compound & symmetry & method & result & experiment \\
\hline
C$_{14}$H$_{18}$N$_4$O$_4$ & P2$_1$/c & r2SCAN+rVV10 & energy above hull (E$_{hull}$) 159 meV per atom; cohesive energy per atom 4.81 eV atom⁻¹; density ρ 1.52 g cm⁻³ & - \\
ScCrTaO$_6$ & P4$_2$nm & r2SCAN+U & energy above hull (E$_{hull}$) 84 meV per atom; density ρ 6.26 g cm⁻³; formation enthalpy with spin-orbit coupling -2.993 eV atom⁻¹ & - \\
CuMn$_4$O$_8$ & C2/m & r2SCAN+U & energy above hull (E$_{hull}$) 48 meV per atom; density ρ 4.49 g cm⁻³ & - \\
C16H10N4 & C2 & r2SCAN+rVV10 & energy above hull (E$_{hull}$) 223 meV per atom; cohesive energy per atom 5.47 eV atom⁻¹; density ρ 1.55 g cm⁻³ & - \\
Ba$_4$Sr$_2$Y$_3$Sb$_3$O$_{18}$ & P1 & DFT-r2SCAN & energy above hull (E$_{hull}$) 12 meV per atom; cohesive energy per atom 5.70 eV atom⁻¹; density ρ 6.19 g cm⁻³; formation enthalpy with spin-orbit coupling -2.934 eV atom⁻¹ & - \\
C5H3Br2N & Pnma & r2SCAN+rVV10 & energy above hull (E$_{hull}$) 321 meV per atom; cohesive energy per atom 4.78 eV atom⁻¹; density ρ 2.57 g cm⁻³ & - \\
CuAu-ordered GaAlN$_2$ & - & DFT-r2SCAN & energy above hull (E$_{hull}$) 16 meV per atom; cohesive energy per atom 5.13 eV atom⁻¹; density ρ 4.75 g cm⁻³ & - \\
NaNpO$_3$ & Cc & r2SCAN+U & energy above hull (E$_{hull}$) 59 meV per atom; density ρ 7.12 g cm⁻³ & - \\
SrMn$_2$V$_2$O$_8$ & I4$_1$cd & r2SCAN+U & energy above hull (E$_{hull}$) 0.0 meV per atom; density ρ 4.23 g cm⁻³ & - \\
KIn$_2$F$_7$ & Immm & DFT-r2SCAN & energy above hull (E$_{hull}$) 0.0 meV per atom; cohesive energy per atom 4.08 eV atom⁻¹; density ρ 4.54 g cm⁻³ & KIn2F7 (P21/m): density 4.58 g/cm³ (single crystal, measured density) \\
PbZrBr$_6$ & C2/m & r2SCAN+rVV10 & energy above hull (E$_{hull}$) 33 meV per atom; cohesive energy per atom 3.60 eV atom⁻¹; density ρ 4.84 g cm⁻³; formation enthalpy with spin-orbit coupling -1.314 eV atom⁻¹ & - \\
ScAsS$_3$ & Pnma & r2SCAN+rVV10 & energy above hull (E$_{hull}$) 48 meV per atom; cohesive energy per atom 4.45 eV atom⁻¹; density ρ 3.23 g cm⁻³ & - \\
NaCaGeO$_3$(OH) & P2$_1$ & DFT-r2SCAN & energy above hull (E$_{hull}$) 0.0 meV per atom; cohesive energy per atom 4.76 eV atom⁻¹; density ρ 3.36 g cm⁻³ & - \\
RbPbMnBr$_5$ & C2/c & r2SCAN+U+rVV10 & energy above hull (E$_{hull}$) 74 meV per atom; density ρ 4.22 g cm⁻³; formation enthalpy with spin-orbit coupling -1.282 eV atom⁻¹ & - \\
SrTiO$_3$ (strontium titanate) & P4mm & DFT-r2SCAN & energy above hull (E$_{hull}$) 0.0 meV per atom; cohesive energy per atom 6.45 eV atom⁻¹; density ρ 5.10 g cm⁻³ & SrTiO3 (phase not stated): density 5110 kg/m³ (single crystal, cubic m3m) \\
Sr2CuNpO6 & C2/m & DFT-r2SCAN & energy above hull (E$_{hull}$) 31 meV per atom; cohesive energy per atom 5.64 eV atom⁻¹; density ρ 6.89 g cm⁻³; formation enthalpy with spin-orbit coupling -2.779 eV atom⁻¹ & - \\
β-NaFeO2-type lithium gallium selenide & - & DFT-r2SCAN & energy above hull (E$_{hull}$) 0.0 meV per atom; cohesive energy per atom 3.42 eV atom⁻¹; density ρ 4.15 g cm⁻³ & density 4.24 g/cm³ (single crystal, calculated from X-ray cell) \\
Zn3MnO4 & Pmn21 & r2SCAN+U & energy above hull (E$_{hull}$) 12 meV per atom; density ρ 5.35 g cm⁻³ & - \\
RbTl2TiI6 & P1 & r2SCAN+U+rVV10 & energy above hull (E$_{hull}$) 59 meV per atom; density ρ 4.97 g cm⁻³; formation enthalpy with spin-orbit coupling -0.903 eV atom⁻¹ & - \\
MnIn$_2$SeS$_3$ & P1 & r2SCAN+rVV10 & energy above hull (E$_{hull}$) 48 meV per atom; cohesive energy per atom 3.77 eV atom⁻¹; density ρ 4.31 g cm⁻³ & MnIn2SeS3 (spinel, Fd-3m): density 4.73 g/cm³ (hydrostatic weighing) \\
K$_3$MnO$_4$ (potassium hypomanganate) & I-42m & r2SCAN+U & energy above hull (E$_{hull}$) 67 meV per atom; density ρ 2.68 g cm⁻³ & K3MnO4 (phase not stated): density 2.78 g/cm³ \\
Sr(N$_3$)Br & P2$_1$/m & DFT-r2SCAN & energy above hull (E$_{hull}$) 43 meV per atom; cohesive energy per atom 4.38 eV atom⁻¹; density ρ 3.81 g cm⁻³ & - \\
Sr$_2$V(BO$_3$)$_2$ & R-3m & r2SCAN+U & energy above hull (E$_{hull}$) 12 meV per atom; density ρ 4.45 g cm⁻³ & - \\
CuZn$_3$O(PO$_4$)$_2$ & C2/m & DFT-r2SCAN & energy above hull (E$_{hull}$) 36 meV per atom; cohesive energy per atom 4.63 eV atom⁻¹; density ρ 4.66 g cm⁻³ & - \\
TlAgHgS2 & C2/m & r2SCAN+rVV10 & energy above hull (E$_{hull}$) 45 meV per atom; cohesive energy per atom 2.71 eV atom⁻¹; density ρ 7.80 g cm⁻³; formation enthalpy with spin-orbit coupling -0.202 eV atom⁻¹ & - \\
ZnMn$_3$F$_8$ & C222 & r2SCAN+U & energy above hull (E$_{hull}$) 82 meV per atom; density ρ 3.63 g cm⁻³ & - \\
BaLa2Te4 & Cmcm & r2SCAN+rVV10 & energy above hull (E$_{hull}$) 46 meV per atom; cohesive energy per atom 4.87 eV atom⁻¹; density ρ 5.58 g cm⁻³; formation enthalpy with spin-orbit coupling -1.906 eV atom⁻¹ & - \\
Na$_3$CeBr$_6$ & C2 & r2SCAN+U & energy above hull (E$_{hull}$) 18 meV per atom; density ρ 3.50 g cm⁻³ & - \\
C$_3$H$_4$Cl$_2$N$_4$O$_4$ & Cc & r2SCAN+rVV10 & energy above hull (E$_{hull}$) 662 meV per atom; cohesive energy per atom 3.97 eV atom⁻¹; density ρ 1.93 g cm⁻³ & - \\
TlTcBr$_6$ & C2/m & r2SCAN+rVV10 & energy above hull (E$_{hull}$) 59 meV per atom; cohesive energy per atom 2.82 eV atom⁻¹; density ρ 5.37 g cm⁻³; formation enthalpy with spin-orbit coupling -0.564 eV atom⁻¹ & - \\
CsInBr$_3$ & P-1 & r2SCAN+rVV10 & energy above hull (E$_{hull}$) 32 meV per atom; cohesive energy per atom 2.98 eV atom⁻¹; density ρ 3.94 g cm⁻³ & - \\
NpOCl$_2$ & Immm & r2SCAN+rVV10 & energy above hull (E$_{hull}$) 70 meV per atom; cohesive energy per atom 5.30 eV atom⁻¹; density ρ 5.65 g cm⁻³; formation enthalpy with spin-orbit coupling -2.703 eV atom⁻¹ & NpOCl2 (Pbam): formation enthalpy -245.6 kcal/mol (298 K, solution calorimetry) \\